Computed values

Calculations on Ba2UNiO6 (space group Fm-3m) with DFT-PBEsol yield a magnetic moment per atom of 0.2 μB/atom.
With DFT-r2SCAN, we obtain for monoclinic Sr<sub>2</sub>ZnPN (space group #11) a ratio of bulk to shear moduli (K/G) of 1.63, a longitudinal sound velocity of 4.99 km/s, a transverse elastic wave velocity v<sub>t</sub> of 2.90 km/s, an average sound velocity of 3.22 km/s, a θ<sub>Debye</sub> of 343 K and an amorphous limit of the lattice thermal conductivity of 0.77 W/m-K.
With r2SCAN with HSE06 band edges, we obtain for a F-on-O substitution in monoclinic AlWO<sub>4</sub> (space group #12) (8j site at (0.15, 0.25, 0.3)) (remark: further charges may be stable) a PL FWHM (300 K, hole capture, initial charge 0) of 0.57 eV.
Calculations on orthorhombic Pd<sub>2</sub>AgSe (space group #63) with DFT-r2SCAN yield an abs. cross section per particle volume (small sphere in water, 400–700 nm) of 22 μm²/μm³ and an abs. cross section per particle volume (small sphere in water, 700–1350 nm) of 6.1 μm²/μm³.
Calculations on orthorhombic Sr<sub>2</sub>CaAlO<sub>4</sub>F (space group #69) with r2SCAN shifted to the HSE06 gap yield a long-wavelength refractive index of 1.75, an optical dielectric constant of 3.07, an index of refraction at 589 nm of 1.77, a static electronic birefringence of 0.008, an optical anisotropy Δn (589 nm) of 0.009 and an Abbe value of 55.
Calculations on orthorhombic TlSr<sub>2</sub>YCu<sub>2</sub>O<sub>7</sub> (space group #25) with r2SCAN shifted to the HSE06 gap yield a calculated absorption edge offset above E<sub>g</sub> of 0.85 eV, an absorption threshold for vertical transitions at α = 10 μm⁻¹ of 3.16 eV, a direct absorption coefficient at 589 nm of 0.00 per μm and an ideal solar conversion efficiency of a 0.5 micron thick PV cell without phonon-assisted absorption of 3.0 %.
With PBEsol+U, we obtain for tetragonal ZnCdO<sub>2</sub> (space group #123) a lowest optical-branch frequency at the BZ center (negative for an imaginary mode) of -169.7 1/cm.
With HSE06 + SOC, we obtain for orthorhombic CaIrIn<sub>4</sub> (space group #51) a σ/τ at zero doping and T = 300 K of 260 ×10¹⁸ per Ω m s, a σ/τ at zero doping and T = 600 K of 260 ×10¹⁸ per Ω m s and a σ/τ at zero doping and T = 900 K of 250 ×10¹⁸ per Ω m s.
Calculations on trigonal Ag<sub>25</sub>Bi<sub>3</sub>O<sub>18</sub> (space group #147) with r2SCAN shifted to the HSE06 gap yield a long-wavelength refractive index of 2.74, an optical dielectric constant of 7.50, an index of refraction at 589 nm of 2.68, a static electronic birefringence of 0.141, an optical anisotropy Δn (589 nm) of 0.236 and an absorption threshold for vertical transitions at α = 1 μm⁻¹ of 1.22 eV.
With G0W0 from r2SCAN (with r2SCAN's spin-orbit coupling added), we obtain for orthorhombic silicon ditelluride (space group #72) a calculated min. direct gap (G0W0, incl. SOC) of 1.68 eV and a calculated E<sub>g</sub>,dir − E<sub>g</sub> (G0W0+SOC) of 0.07 eV.
With r2SCAN+SOC, we obtain for orthorhombic Y<sub>8</sub>C<sub>2</sub>BiSb<sub>3</sub> (space group #38) a formation enthalpy of -1.0 eV atom⁻¹.
Calculations on monoclinic Ir<sub>10</sub>CoNi (space group #8) with DFT-PBEsol yield a ρ<sub>calc</sub> of 20.74 g/cm3, a nearest-neighbor distance averaged over all atoms of 2.637 Å, an a of 5.412 Å, a b lattice parameter of 8.678 Å, a c-axis length of 7.085 Å and a ∠(a, c) of the conventional cell of 101.0 degrees.
With DFT-r2SCAN, we obtain for YPt2B (space group P6222) an Im ε<sub>inter</sub> at ħω = 0.5 eV of 31, an Im ε<sub>inter</sub> at ħω = 0.75 eV of 36, an Im ε<sub>inter</sub> at ħω = 1 eV of 43, an Im ε<sub>inter</sub> at ħω = 1.25 eV of 31, an Im ε<sub>inter</sub> at ħω = 1.5 eV of 27 and an Im ε<sub>inter</sub> at ħω = 2 eV of 21.
With DFT-r2SCAN, we obtain for rhombohedral Ba<sub>3</sub>CaPt<sub>8</sub> (space group #160) a reflectance (λ = 450 nm) of 45 %, a reflectance (λ = 550 nm) of 62 %, a reflectance (λ = 633 nm) of 59 % and a reflectance (λ = 650 nm) of 58 %.
With DFT-HSE06, we obtain for orthorhombic CsDy<sub>2</sub>Cu<sub>3</sub>S<sub>5</sub> (space group #63) (remark: 4f levels left out) a calculated bandgap energy of 2.4 eV.
With DFT-PBEsol, we obtain for Sn2Y2Cu2As3P (space group Cm) a lowest optical-branch frequency at the BZ center (negative for an imaginary mode) of 62.25 1/cm.
With DFT-r2SCAN, we obtain for monoclinic La<sub>2</sub>MgRu<sub>2</sub> (space group #15) an Im ε<sub>inter</sub> at ħω = 3 eV of 17 and an Im ε<sub>inter</sub> at ħω = 5 eV of 7.8.
Calculations on rhombohedral KNa<sub>2</sub>LaI<sub>6</sub> (space group #146) with optPBE-vdW yield a formation enthalpy of -1.7 eV atom⁻¹.
Calculations on cubic Cu<sub>4</sub>InGe (space group #216) with DFT-r2SCAN yield a D(E<sub>F</sub>) of 0.23 per eV per atom.
Calculations on LiV2F10·2H2O (space group P1) with DFT-HSE06 yield a calculated direct gap E<sub>g</sub>^dir of 2.02 eV.
With DFT-r2SCAN, we obtain for tetragonal Al<sub>2</sub>CS (space group #122) a bulk modulus of 121 GPa.
With DFT-r2SCAN, we obtain for a (001)-oriented surface of triclinic KNa<sub>2</sub>P<sub>3</sub>O<sub>9</sub> (space group #2) (O-terminated, with 2 O beneath) an O surface-atom displacement along the outward normal, referenced to the slab center of -0.12 Å.
With r2SCAN+U, we obtain for cubic Ac<sub>2</sub>ZnCoO<sub>6</sub> (space group #225) a mean Co spin moment together with the spin it induces in its surroundings of 1 μB.
Calculations on YbPdGa2 (space group Cmcm) with DFT-r2SCAN yield an ε<sub>1</sub> at 633 nm of -5.1 and an imaginary relative permittivity (2nk) at 633 nm of 16.
With MACE-MPA-0 (machine-learned potential), we obtain for monoclinic TaNbAs<sub>4</sub> (space group #8) (uniaxially strained by -3% along [001]) a lowest optical-branch frequency at the BZ center (negative for an imaginary mode) of 113.6 1/cm.
With HSE06 + SOC, we obtain for free carriers (electrons) in orthorhombic Na<sub>5</sub>MoO<sub>4</sub>N (space group #63) a peak thermoelectric power factor per relaxation time at room temperature of 7.3 ×10¹⁰ W/(m K² s), a peak thermoelectric power factor per relaxation time at 600 K of 9.8 ×10¹⁰ W/(m K² s) and a peak thermoelectric power factor per relaxation time at 900 K of 8.8 ×10¹⁰ W/(m K² s).
With a dielectric-dependent hybrid + SOC, we obtain for BaHf0.75Ti0.25O3/LaSc0.25In0.75O3 on LaSc0.25In0.75O3(001) (remark: this method failed a lab check: barrier for electrons) an electron barrier from the first layer into the second layer of 1.135 eV.
With PBEsol+U, we obtain for ZnAlPSe (space group R3m) (remark: without LO-TO splitting) a maximum zone-center phonon frequency (no LO-TO splitting) of 436 1/cm.
Calculations on tetragonal LaPd<sub>2</sub>O<sub>4</sub> (space group #88) with DFT-r2SCAN yield a mean Pd spin moment together with the spin it induces in its surroundings of 0.25 μB.
Calculations on hexagonal La<sub>2</sub>GaAl<sub>2</sub>Sn (space group #187) (P-6m2-ordered, unlike-pair fraction 62%) with DFT-r2SCAN yield a V/N of 26 Å^3/atom.
With DFT-r2SCAN, we obtain for LiInSiO4 (space group Pnma) an E_above_hull of 0.0 meV atom⁻¹, a cohesive energy per atom of 5.36 eV atom⁻¹ and a ρ<sub>calc</sub> of 4.60 g/cm3.
Calculations on migration of the Cu interstitial in disilicon dinitride oxide (orthorhombic, neutral charge state, unpaired electrons: 1) with DFT-r2SCAN (remark: this method missed its lab check) yield a [0 0 1] migration barrier of 0.28 eV.